Calculated properties

Calculations on RuCo3Sc2 in P6_3/mmc, hexagonal with r2SCAN yield a number of 3d electrons per scandium atom in filled states of 1.9, a centre of gravity of the occupied Sc 3d states with respect to the Fermi energy of -2.24 eV, a number of 3d electrons per cobalt atom in filled states of 7.8, a centre of gravity of the occupied Co 3d states with respect to the Fermi energy of -2.65 eV, a number of 4d electrons per ruthenium atom in filled states of 7.5 and a centre of gravity of the occupied Ru 4d states with respect to the Fermi energy of -2.65 eV.
With r2SCAN, we obtain for Al8NbHf3 in R3m, rhombohedral a number of 5d electrons per hafnium atom in filled states of 3.2, a centre of gravity of the occupied Hf 5d states with respect to the Fermi energy of -2.23 eV, a number of 4d electrons per niobium atom in filled states of 4.4, a centre of gravity of the occupied Nb 4d states with respect to the Fermi energy of -2.07 eV, a number of 3p electrons per aluminum atom in filled states of 2.3 and a centre of gravity of the occupied Al 3p states with respect to the Fermi energy of -4.33 eV.
With r2SCAN, we obtain for MnCaP2 in Pnma, orthorhombic a number of 3d electrons per manganese atom in filled states of 5.6, a centre of gravity of the occupied Mn 3d states with respect to the Fermi energy of -3.36 eV, a number of 3p electrons per phosphorus atom in filled states of 4.1 and a centre of gravity of the occupied P 3p states with respect to the Fermi energy of -3.35 eV.
Calculations on InPb2Br5 in P2_1/c, monoclinic with r2SCAN+rVV10 yield a number of 4p electrons per bromine atom in filled states of 5.4 and a VBM-referenced center of mass of the occupied Br 4p partial DOS of -2.10 eV.
With r2SCAN, we obtain for LaNi4Pt in Cmmm a number of 5d electrons per platinum atom in filled states of 9.0 and a centre of gravity of the occupied Pt 5d states with respect to the Fermi energy of -3.64 eV.
With r2SCAN, we obtain for Cs2LiBiF6 in Fm-3m a number of 2p electrons per fluorine atom in filled states of 5.7 and a VBM-referenced center of mass of the occupied F 2p partial DOS of -2.36 eV.
With r2SCAN+rVV10, we obtain for GaSr2SbP in P2_1/m, monoclinic a number of 4s electrons per gallium atom in filled states of 1.2, a centre of gravity of the occupied Ga 4s states with respect to the Fermi energy of -7.44 eV, a number of 4p electrons per gallium atom in filled states of 2.4, a number of 5s electrons per antimony atom in filled states of 1.6, a centre of gravity of the occupied Sb 5s states with respect to the Fermi energy of -9.64 eV and a number of 5p electrons per antimony atom in filled states of 4.0.
With r2SCAN+rVV10, we obtain for ordered La4Sb2.5As0.5 in I-4, tetragonal a number of 5p electrons per antimony atom in filled states of 3.6, a centre of gravity of the occupied Sb 5p states with respect to the Fermi energy of -2.54 eV, a number of 4s electrons per arsenic atom in filled states of 1.5, a centre of gravity of the occupied As 4s states with respect to the Fermi energy of -10.61 eV, a number of 4p electrons per arsenic atom in filled states of 3.7 and a centre of gravity of the occupied As 4p states with respect to the Fermi energy of -2.69 eV.
With r2SCAN, we obtain for IrCaO3 in P6_322, hexagonal a number of 5d electrons per iridium atom in filled states of 6.7, a centre of gravity of the occupied Ir 5d states with respect to the Fermi energy of -3.97 eV, a number of 2p electrons per oxygen atom in filled states of 5.0 and a centre of gravity of the occupied O 2p states with respect to the Fermi energy of -4.34 eV.
Calculations on PtInGe in C2/m with r2SCAN yield a number of 4s electrons per germanium atom in filled states of 1.5, a centre of gravity of the occupied Ge 4s states with respect to the Fermi energy of -8.73 eV, a number of 4p electrons per germanium atom in filled states of 2.6 and a centre of gravity of the occupied Ge 4p states with respect to the Fermi energy of -4.01 eV.
With r2SCAN+U, we obtain for Co3Ni3Te2O16 in Cm, monoclinic a number of 5p electrons per tellurium atom in filled states of 1.2, a centre of gravity of the occupied Te 5p states with respect to the Fermi energy of -6.44 eV, a number of 2p electrons per oxygen atom in filled states of 4.9 and a centre of gravity of the occupied O 2p states with respect to the Fermi energy of -3.63 eV.
Calculations on Ba2InSn8 in P-1 with r2SCAN yield a number of 5s electrons per tin atom in filled states of 1.6, a centre of gravity of the occupied Sn 5s states with respect to the Fermi energy of -7.01 eV, a number of 5p electrons per tin atom in filled states of 2.7 and a centre of gravity of the occupied Sn 5p states with respect to the Fermi energy of -2.55 eV.
With r2SCAN, we obtain for CoTi3Hf3As2 in P-62m, hexagonal a number of 4s electrons per arsenic atom in filled states of 1.5, a centre of gravity of the occupied As 4s states with respect to the Fermi energy of -12.13 eV, a number of 4p electrons per arsenic atom in filled states of 3.8 and a centre of gravity of the occupied As 4p states with respect to the Fermi energy of -4.25 eV.
Calculations on InBi2S4 in Pbam, orthorhombic with r2SCAN yield a number of 3p electrons per sulfur atom in filled states of 4.6 and a centre of gravity of the occupied S 3p states with respect to the Fermi energy of -3.85 eV.
With r2SCAN, we obtain for Pt2Ca5Sb in I4/mcm, tetragonal a number of 5d electrons per platinum atom in filled states of 9.5, a centre of gravity of the occupied Pt 5d states with respect to the Fermi energy of -3.08 eV, a number of 5s electrons per antimony atom in filled states of 1.8, a centre of gravity of the occupied Sb 5s states with respect to the Fermi energy of -9.45 eV, a number of 5p electrons per antimony atom in filled states of 4.9 and a centre of gravity of the occupied Sb 5p states with respect to the Fermi energy of -2.59 eV.
With r2SCAN, we obtain for Ru4AlGe3 in P4/mmm a number of 4d electrons per ruthenium atom in filled states of 7.6, a centre of gravity of the occupied Ru 4d states with respect to the Fermi energy of -2.58 eV, a number of 3p electrons per aluminum atom in filled states of 2.0, a centre of gravity of the occupied Al 3p states with respect to the Fermi energy of -4.12 eV, a number of 4s electrons per germanium atom in filled states of 1.3 and a centre of gravity of the occupied Ge 4s states with respect to the Fermi energy of -9.85 eV.
With r2SCAN, we obtain for AuCu2Pd6 in Fmmm, orthorhombic a number of 4d electrons per palladium atom in filled states of 9.4, a centre of gravity of the occupied Pd 4d states with respect to the Fermi energy of -2.40 eV, a number of 3d electrons per copper atom in filled states of 9.8, a centre of gravity of the occupied Cu 3d states with respect to the Fermi energy of -1.96 eV, a number of 5d electrons per gold atom in filled states of 9.7 and a centre of gravity of the occupied Au 5d states with respect to the Fermi energy of -4.32 eV.
With r2SCAN, we obtain for Ir2Ca3C in C2/c, monoclinic a number of 5d electrons per iridium atom in filled states of 8.3, a centre of gravity of the occupied Ir 5d states with respect to the Fermi energy of -2.69 eV, a number of 2p electrons per carbon atom in filled states of 3.4 and a centre of gravity of the occupied C 2p states with respect to the Fermi energy of -4.37 eV.
Calculations on Ba3In3Ga in C2/m with r2SCAN yield a number of 4s electrons per gallium atom in filled states of 1.2, a centre of gravity of the occupied Ga 4s states with respect to the Fermi energy of -6.03 eV, a number of 4p electrons per gallium atom in filled states of 2.6 and a centre of gravity of the occupied Ga 4p states with respect to the Fermi energy of -2.22 eV.
With r2SCAN, we obtain for Au2PtPd9 in P4/mmm, tetragonal a number of 4d electrons per palladium atom in filled states of 9.3, a centre of gravity of the occupied Pd 4d states with respect to the Fermi energy of -2.41 eV, a number of 5d electrons per platinum atom in filled states of 8.9, a centre of gravity of the occupied Pt 5d states with respect to the Fermi energy of -2.96 eV, a number of 5d electrons per gold atom in filled states of 9.7 and a centre of gravity of the occupied Au 5d states with respect to the Fermi energy of -4.02 eV.
Calculations on Sc5AsSe4 in Immm with r2SCAN yield a number of 3d electrons per scandium atom in filled states of 1.9, a centre of gravity of the occupied Sc 3d states with respect to the Fermi energy of -3.31 eV, a number of 4s electrons per arsenic atom in filled states of 1.6, a centre of gravity of the occupied As 4s states with respect to the Fermi energy of -11.83 eV, a number of 4p electrons per arsenic atom in filled states of 4.1 and a centre of gravity of the occupied As 4p states with respect to the Fermi energy of -3.60 eV.
With r2SCAN, we obtain for Y2Ni2Ag3 in Cmmm a number of 4d electrons per yttrium atom in filled states of 2.2, a centre of gravity of the occupied Y 4d states with respect to the Fermi energy of -2.37 eV, a number of 3d electrons per nickel atom in filled states of 8.9, a centre of gravity of the occupied Ni 3d states with respect to the Fermi energy of -1.92 eV, a number of 4d electrons per silver atom in filled states of 9.8 and a centre of gravity of the occupied Ag 4d states with respect to the Fermi energy of -4.96 eV.
Calculations on GaAgCu in P4/nmm, tetragonal with r2SCAN yield a number of 3d electrons per copper atom in filled states of 9.7, a centre of gravity of the occupied Cu 3d states with respect to the Fermi energy of -3.60 eV, a number of 4d electrons per silver atom in filled states of 9.8, a centre of gravity of the occupied Ag 4d states with respect to the Fermi energy of -5.20 eV, a number of 4s electrons per gallium atom in filled states of 1.3 and a centre of gravity of the occupied Ga 4s states with respect to the Fermi energy of -6.88 eV.
Calculations on SrNpO8Se2 in P-1, triclinic with r2SCAN+U yield a number of 6d electrons per neptunium atom in filled states of 1.6, a VBM-referenced center of mass of the occupied Np 6d partial DOS of -3.59 eV, a number of 5f electrons per neptunium atom in filled states of 3.7, a VBM-referenced center of mass of the occupied Np 5f partial DOS of -1.64 eV, a number of 4p electrons per selenium atom in filled states of 2.1 and a VBM-referenced center of mass of the occupied Se 4p partial DOS of -4.52 eV.
Calculations on RbSiAsS4 in P2_1/m, monoclinic with r2SCAN+rVV10 yield a number of 3p electrons per sulfur atom in filled states of 4.7 and a VBM-referenced center of mass of the occupied S 3p partial DOS of -2.23 eV.
Calculations on AuBa4I2Br in P2/m, monoclinic with r2SCAN+rVV10 yield a number of 4p electrons per bromine atom in filled states of 5.8 and a centre of gravity of the occupied Br 4p states with respect to the Fermi energy of -6.24 eV.
Calculations on CuBiRb2Br6 in Fm-3m, cubic with r2SCAN+rVV10 yield a number of 4p electrons per rubidium atom in filled states of 6.0, a VBM-referenced center of mass of the occupied Rb 4p partial DOS of -11.28 eV, a number of 6s electrons per bismuth atom in filled states of 2.0, a VBM-referenced center of mass of the occupied Bi 6s partial DOS of -10.84 eV, a number of 6p electrons per bismuth atom in filled states of 2.1 and a number of 3d electrons per copper atom in filled states of 9.8.
Calculations on Cu3ZnFe4O12 in Im-3 with r2SCAN+U yield a number of 3d electrons per copper atom in filled states of 9.1, a centre of gravity of the occupied Cu 3d states with respect to the Fermi energy of -4.38 eV, a number of 3d electrons per zinc atom in filled states of 10, a centre of gravity of the occupied Zn 3d states with respect to the Fermi energy of -6.27 eV, a number of 3d electrons per iron atom in filled states of 5.6 and a centre of gravity of the occupied Fe 3d states with respect to the Fermi energy of -6.02 eV.
With r2SCAN, we obtain for V12Rh3Ga in Pmmm a number of 3d electrons per vanadium atom in filled states of 3.9, a centre of gravity of the occupied V 3d states with respect to the Fermi energy of -1.75 eV, a number of 4d electrons per rhodium atom in filled states of 8.2, a centre of gravity of the occupied Rh 4d states with respect to the Fermi energy of -3.76 eV, a number of 4s electrons per gallium atom in filled states of 1.2 and a centre of gravity of the occupied Ga 4s states with respect to the Fermi energy of -7.46 eV.
Calculations on Al2PdCr in P4/mmm, tetragonal with r2SCAN yield a number of 3d electrons per chromium atom in filled states of 5.1, a centre of gravity of the occupied Cr 3d states with respect to the Fermi energy of -2.60 eV, a number of 4d electrons per palladium atom in filled states of 9.3, a centre of gravity of the occupied Pd 4d states with respect to the Fermi energy of -4.45 eV, a number of 3p electrons per aluminum atom in filled states of 2.3 and a centre of gravity of the occupied Al 3p states with respect to the Fermi energy of -4.24 eV.
Calculations on BiCO3F in P-62m, hexagonal with r2SCAN yield a number of 2p electrons per oxygen atom in filled states of 4.8, a VBM-referenced center of mass of the occupied O 2p partial DOS of -3.23 eV, a number of 2p electrons per fluorine atom in filled states of 5.6 and a VBM-referenced center of mass of the occupied F 2p partial DOS of -3.90 eV.
With r2SCAN, we obtain for ZnRh3W2 in P4/mmm, tetragonal a number of 5d electrons per tungsten atom in filled states of 4.8, a centre of gravity of the occupied W 5d states with respect to the Fermi energy of -2.99 eV, a number of 4d electrons per rhodium atom in filled states of 8.3, a centre of gravity of the occupied Rh 4d states with respect to the Fermi energy of -3.00 eV, a number of 3d electrons per zinc atom in filled states of 10 and a centre of gravity of the occupied Zn 3d states with respect to the Fermi energy of -7.11 eV.